DFT results

Within r²SCAN, Y4Pd3Ga (space group Pmm2) is found to have a √⟨v_F²⟩ of 3.75 10⁵ m/s, a Drude plasma frequency for E ∥ a of 4.04 eV, a Drude plasma frequency for E ∥ b of 3.28 eV and an unscreened plasma frequency along c of 2.02 eV.
Within r²SCAN, Ga₃CoSc (space group Pnma, no. 62) is found to have a √⟨v_F²⟩ of 3.90 10⁵ m/s, a Drude plasma frequency for E ∥ a of 2.17 eV, a Drude plasma frequency for E ∥ b of 4.18 eV and an unscreened plasma frequency along c of 2.65 eV.
Co₁₃Fe₂ (space group P1̄, no. 2) was studied in r²SCAN, where its √⟨v_F²⟩ equals 5.19 10⁵ m/s, its Drude plasma frequency for E ∥ a equals 6.54 eV, its Drude plasma frequency for E ∥ b equals 6.52 eV and its unscreened plasma frequency along c equals 6.54 eV.
Within r²SCAN, Sc₃AsSe (space group R3m, no. 160) is found to have a √⟨v_F²⟩ of 3.44 10⁵ m/s, a Drude plasma frequency for E ∥ a of 2.43 eV, a Drude plasma frequency for E ∥ b of 2.43 eV and an unscreened plasma frequency along c of 2.32 eV.
Within r²SCAN, ordered Ta₀.₇₅Nb₀.₂₅C (space group Cmmm, no. 65) is found to have a √⟨v_F²⟩ of 8.60 10⁵ m/s, a Drude plasma frequency for E ∥ a of 7.02 eV, a Drude plasma frequency for E ∥ b of 7.38 eV and an unscreened plasma frequency along c of 7.48 eV.
Pd₂Te (space group Pnma, no. 62) was studied in r²SCAN, where its √⟨v_F²⟩ equals 4.62 10⁵ m/s, its Drude plasma frequency for E ∥ a equals 3.14 eV, its Drude plasma frequency for E ∥ b equals 4.35 eV and its unscreened plasma frequency along c equals 3.63 eV.